{"formula": "orthorhombic palladium indium tin antimonide (Pd₄InSn₂Sb)", "sg": "Pmm2", "xc": "HSE06 hybrid DFT", "unit cell volume [Å³]": 150.8, "number of atoms in the cell": 8}
{"formula": "orthorhombic Y-Co-Al compound YCoAl₂", "sg": "Cmcm", "xc": "DFT (PBEsol)", "unit cell volume (16 atoms) [Å³]": 274.8}
{"formula": "K2Au2HfTe4", "sg": "C222", "xc": "HSE06 hybrid DFT", "unit cell volume [Å³]": 588.1, "number of formula units Z": 2, "volume per atom [Å³]": 32.67}
{"formula": "triclinic TlInP₂Se₆", "sg": "P1̄", "xc": "DFT (PBE)", "remark": "it relaxed far from the starting structure", "unit cell volume (20 atoms) [Å³]": 620.6}
{"formula": "monoclinic iron aluminum titanium oxide (FeAlTiO₅)", "sg": "C2/m", "xc": "r2SCAN+U", "unit cell volume (32 atoms) [Å³]": 346.2}
{"formula": "Sr2AlGeAs", "sg": "P21/m", "xc": "r2SCAN meta-GGA", "unit cell volume [Å³]": 298.0, "number of formula units Z": 2}
{"formula": "monoclinic scandium hafnium phosphide (Sc₂HfP₃)", "sg": "C2/m", "xc": "r2SCAN meta-GGA", "unit cell volume (Z = 4) [Å³]": 441.4}
{"formula": "monoclinic Au-Ag compound AuAg", "sg": "P2₁/m", "xc": "r2SCAN meta-GGA", "unit cell volume [Å³]": 69.81, "number of atoms in the cell": 4}
{"formula": "monoclinic NaLi₃C₄N₄", "sg": "Pm", "xc": "PET-OMat-S+D3(BJ) (machine-learned potential)", "unit cell volume [Å³]": 211.8, "number of formula units Z": 1}
{"formula": "tetragonal Ta-Ni-Ga compound TaNiGa", "sg": "I4mm", "xc": "r2SCAN meta-GGA", "unit cell volume (6 atoms) [Å³]": 83.66}
{"formula": "Sc3Sb2S", "sg": "P-3m1", "xc": "OFR2", "unit cell volume [Å³]": 132.8, "number of formula units Z": 1, "volume per atom [Å³]": 22.14}
{"formula": "rhombohedral CdSrF₂I₂", "sg": "R3̄m", "xc": "DFT (PBEsol)", "unit cell volume (hexagonal axes) [Å³]": 477.4, "number of atoms in the cell": 18, "volume per atom [Å³]": 26.52}
{"formula": "hexagonal Ba-Y-Zr compound BaY₂Zr", "sg": "P6̄m2", "xc": "PET-OMat-S (machine-learned potential)", "unit cell volume [Å³]": 135.3, "number of atoms in the cell": 4}
{"formula": "rhombohedral Ti₂Cr₂C₃N", "sg": "R3̄m", "xc": "r2SCAN meta-GGA", "unit cell volume (hexagonal axes, 24 atoms) [Å³]": 216.3, "volume per atom [Å³]": 9.014}
{"formula": "SrInCuS3", "sg": "Cmcm", "xc": "PET-OMAD-S (machine-learned potential)", "unit cell volume (Z = 4) [Å³]": 483.9}
{"formula": "cubic perovskite barium titanate", "xc": "CHGNet 0.3.0 (machine-learned potential)", "unit cell volume (5 atoms) [Å³]": 65.75, "volume per atom [Å³]": 13.15}
{"formula": "cubic cadmium zinc selenide (CdZn₇Se₈)", "sg": "F4̄3m", "xc": "r2SCAN meta-GGA", "unit cell volume [Å³]": 1502, "number of atoms in the cell": 64}
{"formula": "orthorhombic niobium titanium nitride (NbTi₃N₄)", "sg": "Pmmm", "xc": "DFT (PBEsol)", "unit cell volume (Z = 1) [Å³]": 76.96}
{"formula": "molybdenum", "xc": "spline MEAM (force field)", "unit cell volume [Å³]": 31.78, "number of atoms in the cell": 2, "volume per atom [Å³]": 15.89}
{"formula": "orthorhombic LiSi₂P₃", "sg": "Imm2", "xc": "r2SCAN meta-GGA", "unit cell volume (12 atoms) [Å³]": 227.9, "volume per atom [Å³]": 18.99}
{"formula": "trigonal Ru-Ag-Co compound RuAg₃Co₂", "sg": "P3m1", "xc": "PET-OMat-S (machine-learned potential)", "unit cell volume [Å³]": 88.89, "number of atoms in the cell": 6}
{"formula": "Y2ZnHg", "sg": "Fm-3m", "xc": "DFT (PBE)", "unit cell volume [Å³]": 392.5, "number of formula units Z": 4, "volume per atom [Å³]": 24.53}
{"formula": "rhombohedral Cd₅S₄Se", "sg": "R3m", "xc": "DFT (PBEsol)", "unit cell volume (hexagonal axes) [Å³]": 763.8, "number of atoms in the cell": 30, "volume per atom [Å³]": 25.46}
{"formula": "rhombohedral indium scandium oxide (InScO₃)", "sg": "R32", "xc": "DFT (PBE)", "unit cell volume (hexagonal axes) [Å³]": 379.4, "number of formula units Z": 6}